First-principles data

At the DFT-r2SCAN level, the (100) facet of Pt$_{3}$Ta$_{2}$S$_{8}$ (space group Pbam) (top layer S, then Pt, S, S, Ta and S, from the bulk band edges) shows a surface electron affinity χ of 4.69 eV. According to DFT-r2SCAN, the (10$\bar{1}$0) facet of SbB$_{2}$O$_{4}$F (space group P3$_{2}$) (top layer F, then O and SbB, from the bulk band edges) has a surface electron affinity χ of 3.19 eV. At the DFT-HSE06 level, the (10-10) surface of wurtzite AlP (space group P63mc) (ending in AlP over AlP, from the bulk band edges) shows a surface electron affinity χ of 3.46 eV. According to DFT-PBEsol, the (010) facet of GaZnAgS$_{3}$ (space group Cm) (film 9.5 angstroms in thickness) has a surface electron affinity χ of 4.11 eV.